Simulation summary

Within DFT (r2SCAN), ordered Sn₀.₅Ge₀.₅O₂ [I4₁md, No. 109] is found to have a mean on-site interatomic force constant (IFC) for Sn of 473 N/m, a mean on-site interatomic force constant (IFC) for Ge of 368 N/m and a mean on-site interatomic force constant (IFC) for O of 267 N/m.